Computed values

| Formula | Symmetry | Theory | Result |
|---|---|---|---|
| TeAt₃ | C2/m, no. 12 | r²SCAN+rVV10 | nearest-neighbour spacing d(Te–Te) 2.83 Å; closest Te–At contact distance 2.94 Å; nearest-neighbour spacing d(At–At) 3.21 Å |
| La2PdPtGe4 | Amm2 | r²SCAN | closest Pt–Ge contact distance 2.46 Å; closest Pd–Ge contact distance 2.47 Å; closest La–Ge contact distance 3.28 Å |
| Ba3YMnS6 | R-3c | r²SCAN+rVV10 | closest Mn–S contact distance 2.51 Å; closest Y–S contact distance 2.73 Å; closest Ba–S contact distance 3.18 Å |
| Mg₄Cu₂In₃ | C2/m, no. 12 | r²SCAN | closest Cu–In contact distance 2.70 Å; closest Mg–Cu contact distance 2.72 Å |